Computed values

r2SCAN run on LiFeAlH6 (R3, no. 146) (remark: the crystal is unstable) finished: reaction energy for H2 evolution = -0.51 eV per molecule